DFT results

V1 W1 Zr1 [P4/nmm]; AM05; unit cell volume: 99.61 Å³; number of atoms in the cell: 6
Li2HgZrF8 [I-4]; r2SCAN meta-GGA; unit cell volume (24 atoms): 280.6 Å³; volume per atom: 11.69 Å³
Cd1 Pb3 S1 Se3 [Cm]; DFT (PBEsol); unit cell volume: 417.8 Å³; number of formula units Z: 2; volume per atom: 26.11 Å³
Ba1 Cd1 Se1 Te1 [R3m]; HSE06 hybrid DFT; unit cell volume (hexagonal axes): 386.6 Å³; number of atoms in the cell: 12; volume per atom: 32.22 Å³
Fe17 Th2 [R-3m]; MACE-MPA-0 (machine-learned potential); unit cell volume (hexagonal axes): 792.6 Å³; number of atoms in the cell: 57; volume per atom: 13.91 Å³
LuFe2O4 [R-3m]; BEEF-vdW; unit cell volume (hexagonal axes, Z = 3): 263.1 Å³; volume per atom: 12.53 Å³
N1 Zr6 [P-31m]; DFT (PBEsol); unit cell volume: 139.4 Å³; number of atoms in the cell: 7; volume per atom: 19.92 Å³
Cs1 O3 Pa1 [C2/m]; r2SCAN+rVV10; unit cell volume (40 atoms): 864.4 Å³
BaCaTi2O6 [I-42m]; rigid-ion Morse (force field) (remark: doubtful); unit cell volume (20 atoms): 243.1 Å³
AlGa3O6 [Cm]; DFT (PBE); unit cell volume: 213.7 Å³; number of formula units Z: 2; volume per atom: 10.68 Å³
silicon carbide [Imm2]; DFT-LDA; unit cell volume: 88.87 Å³; number of formula units Z: 4; volume per atom: 11.11 Å³
Ca1 Lu2 O4 [Fd-3m]; r2SCAN meta-GGA; unit cell volume: 837.8 Å³; number of formula units Z: 8
HfMoN2 [P-6m2]; r2SCAN meta-GGA; unit cell volume: 43.11 Å³; number of formula units Z: 1
As5 Br1 Ho6 [C2/m]; r2SCAN meta-GGA; unit cell volume (24 atoms): 579.1 Å³; volume per atom: 24.13 Å³
CdMgMoWO8 [P2]; PET-MAD-S 1.6 (machine-learned potential); unit cell volume: 140.5 Å³; number of formula units Z: 1
Pt4S3Se5 [Pm]; rVV10; unit cell volume: 250.8 Å³; number of formula units Z: 1
GeSSe [P21/c]; rVV10; unit cell volume: 315.9 Å³; number of atoms in the cell: 12
zinc-blende SiGe [F-43m]; LC-ωPBE; unit cell volume: 162.9 Å³; number of formula units Z: 4
Al1 Ir6 Li5 [Immm]; r2SCAN meta-GGA; unit cell volume (24 atoms): 290.9 Å³
Cd1 Hg1 Se4 Zn2 [Pm]; r2SCAN meta-GGA; unit cell volume: 205.4 Å³; number of formula units Z: 1
NiRu2 [Immm]; DFT-LDA; unit cell volume: 73.11 Å³; number of atoms in the cell: 6; volume per atom: 12.18 Å³
Be1 Cs1 O4 V1 [P63]; r2SCAN+rVV10; unit cell volume: 221.8 Å³; number of atoms in the cell: 14; volume per atom: 15.84 Å³
anatase-type tin dioxide [I41/amd]; DFT (PBEsol) (remark: doubtful); unit cell volume (Z = 4): 164.0 Å³
tetragonal calcium chloride; PET-MAD-S 1.6 (machine-learned potential); unit cell volume: 171.5 Å³; number of atoms in the cell: 6; volume per atom: 28.58 Å³